Calculated properties

* YMgPtAu (F-43m): DFT-r2SCAN absorptive part of the interband relative permittivity at 0.5 eV 72, absorptive part of the interband relative permittivity at 0.75 eV 39, absorptive part of the interband relative permittivity at 1 eV 13, absorptive part of the interband relative permittivity at 1.25 eV 7.1, absorptive part of the interband relative permittivity at 1.5 eV 5.2, absorptive part of the interband relative permittivity at 2 eV 4.5
* cubic Sc2O3 (Ia-3), Si on Sc's site next to a vacancy of O: DFT-r2SCAN lowest energy found relative to the nearest-neighbour configuration for defects 3.68 Å apart in charge state +3 1.25 eV, lowest energy found relative to the nearest-neighbour configuration for defects 3.9 Å apart in charge state +3 1.51 eV, lowest energy found relative to the nearest-neighbour configuration for defects 4.16 Å apart in charge state +3 1.22 eV, lowest energy found relative to the nearest-neighbour configuration for defects 4.17 Å apart in charge state +3 1.18 eV, lowest energy found relative to the nearest-neighbour configuration for defects 4.18 Å apart in charge state +3 1.30 eV, lowest energy found relative to the nearest-neighbour configuration for defects 4.2 Å apart in charge state +3 1.39 eV
* cubic MgS (magnesium monosulfide) (F-43m): vdW-DF-cx computed energy gap 3.42 eV
* Ta2O3(TeO3)2 (P21/c), Ti on Ta's site, site 4e at 0.37 0.0 0.6, in the growth that favours it most: r2SCAN with HSE06 band edges defect formation energy of the 0 charge state for EF at the valence band edge 1.82 eV, defect formation energy of the -1 charge state for EF at the valence band edge 2.87 eV, defect formation energy of the -2 charge state for EF at the valence band edge 7.33 eV